Calculated properties

Q: What does r2SCAN give for CaIrIn (Pnma)?
A: The states at the Fermi level is 0.45 per eV per atom.

Q: What does r2SCAN give for Zr2BS (R-3m)?
A: The states at the Fermi level is 0.31 per eV per atom.

Q: What does r2SCAN give for BaVSeS$_{2}$ (Amm2)?
A: The states at the Fermi level is 0.42 per eV per atom.

Task: estimate the r2SCAN result for ScCo$_{2}$SiC (Cmcm).
Answer: states at the Fermi level 0.30 per eV per atom

Q: What does r2SCAN give for Zr$_{4}$RuPd (Cmmm)?
A: The states at the Fermi level is 0.73 per eV per atom.

Q: What does r2SCAN give for Ca$_{3}$Ag$_{7}$Zn$_{4}$ (C2/m)?
A: The states at the Fermi level is 0.40 per eV per atom.

Q: What does r²SCAN+rVV10 give for La2PtP (R-3m)?
A: The states at the Fermi level is 0.73 per eV per atom.

Q: What does r2SCAN give for Sr$_{3}$Pd$_{8}$Cu (R3m)?
A: The states at the Fermi level is 0.51 per eV per atom.

Task: estimate the r²SCAN+rVV10 result for Th$_{4}$Si$_{2}$AsSe (I4/mmm).
Answer: states at the Fermi level 0.57 per eV per atom

Task: estimate the r2SCAN result for Ac5TlAl5 (P-6m2).
Answer: states at the Fermi level 0.66 per eV per atom

Task: estimate the r2SCAN result for NiPtGa$_{4}$ (P4/mmm).
Answer: states at the Fermi level 0.37 per eV per atom

Q: What does r2SCAN give for Nb14WFe (Cmmm)?
A: The states at the Fermi level is 1.12 per eV per atom.

Q: What does r2SCAN give for BaRh$_{5}$Sb$_{2}$ (Immm)?
A: The states at the Fermi level is 0.61 per eV per atom.

Task: estimate the r2SCAN result for NbCuAl (I4mm).
Answer: states at the Fermi level 0.42 per eV per atom

Task: estimate the r2SCAN result for Mg$_{3}$AuSn (Pmma).
Answer: states at the Fermi level 0.32 per eV per atom

Task: estimate the r2SCAN result for Sr$_{2}$IrInN (P4/mmm).
Answer: states at the Fermi level 0.59 per eV per atom